Calculated properties

spinel Rh<sub>2</sub>CdO<sub>4</sub> was studied in DFT-r2SCAN, where its volume of the unit cell (56 atoms) equals 685.0 Å³.
Within DFT-HSE06, rhombohedral SrZnO<sub>2</sub> (strontium zinc oxide) in R-3m is found to have a volume of the conventional unit cell (hexagonal axes) of 228.5 Å³ and a number of atoms in the cell of 12.
orthorhombic Sc<sub>3</sub>As<sub>2</sub>S in Immm was studied in DFT-PBEsol, where its volume of the unit cell (12 atoms) equals 226.9 Å³.
Within r2SCAN0, orthorhombic Li<sub>2</sub>GeO<sub>3</sub> (lithium metagermanate) in Cmc2<sub>1</sub> is found to have a unit cell volume of 248.6 Å³, a number of atoms in the cell of 24 and a volume per atom of 10.36 Å³.
SrO2 in P1 was studied in r2SCANh, where its cell volume (Z = 4) equals 182.6 Å³.
trigonal TiZr<sub>2</sub>Se<sub>6</sub> in P-31m was studied in rVV10, where its unit cell volume (9 atoms) equals 223.9 Å³ and its volume per atom equals 24.88 Å³.
Within DFT-PBEsol, tetragonal AuPdTi<sub>2</sub>Zr<sub>2</sub> in I-4m2 is found to have a volume of the unit cell (Z = 4) of 434.9 Å³.
Ni (nickel) was studied in optB88-vdW, where its unit cell volume equals 43.23 Å³ and its number of atoms in the cell equals 4.
monoclinic Mg<sub>3</sub>Se<sub>2</sub>S in Cm was studied in DFT-r2SCAN, where its volume of the conventional unit cell equals 299.2 Å³, its number of formula units Z equals 2 and its volume per atom equals 24.94 Å³.
tetragonal Pd<sub>5</sub>CrTe in P4/mmm was studied in DFT-r2SCAN, where its volume of the unit cell (7 atoms) equals 118.4 Å³.
SnP2O7 in R-3 was studied in DFT-r2SCAN, where its unit cell volume (hexagonal axes, Z = 3) equals 415.5 Å³.
orthorhombic AlGa<sub>2</sub>ScN<sub>4</sub> in Amm2 was studied in DFT-PBEsol, where its cell volume equals 189.8 Å³, its number of atoms in the cell equals 16 and its volume per atom equals 11.86 Å³.
hexagonal AuV<sub>4</sub>C<sub>2</sub>P in P-6m2 was studied in DFT-HSE06, where its unit cell volume equals 92.03 Å³ and its number of formula units Z equals 1.
Within DFT-PBE, rhombohedral HgCdSSe in R3m is found to have a conventional cell volume (hexagonal axes) of 339.6 Å³, a number of atoms in the cell of 12 and a volume per atom of 28.30 Å³.
Within r2SCAN+U+rVV10, trigonal V<sub>2</sub>TiCl<sub>6</sub> in P-31c is found to have a conventional cell volume (Z = 2) of 397.1 Å³ and a volume per atom of 22.06 Å³.
Within DFT-r2SCAN, orthorhombic BiRbO<sub>2</sub> in Ima2 is found to have a volume of the unit cell (16 atoms) of 373.9 Å³.
monoclinic AlNi<sub>4</sub>Ca<sub>4</sub> in C2/m was studied in DFT-HSE06, where its unit cell volume (18 atoms) equals 371.7 Å³.
orthorhombic RuSe<sub>2</sub> (ruthenium diselenide) in Pnnm was studied in PET-OMat-S (machine-learned potential), where its cell volume (6 atoms) equals 112.3 Å³ and its volume per atom equals 18.72 Å³.
HfSnS2Te2 in P3m1 was studied in DFT (LDA), where its unit cell volume equals 149.2 Å³, its number of atoms in the cell equals 6 and its volume per atom equals 24.86 Å³.
rhombohedral Co<sub>3</sub>CuCs<sub>2</sub>F<sub>12</sub> in R-3m was studied in PBE+U, where its volume of the conventional unit cell (hexagonal axes, Z = 3) equals 850.5 Å³.
Within DFT-HSE06, tetragonal CuPtHf<sub>4</sub> in P4/mmm is found to have a unit cell volume (Z = 1) of 115.6 Å³.
Within HSE06+D3, TeS2 in C2 is found to have a volume of the conventional unit cell of 177.6 Å³ and a number of formula units Z of 2.
Within r2SCAN+rVV10, monoclinic GaBa<sub>3</sub>I<sub>2</sub> in C2/m is found to have a volume of the unit cell of 1048 Å³ and a number of atoms in the cell of 24.
Within mBEEF, orthorhombic ordered Sn<sub>0.25</sub>Ge<sub>0.125</sub>Si<sub>0.625</sub> in Pmm2 is found to have a unit cell volume (8 atoms) of 188.4 Å³.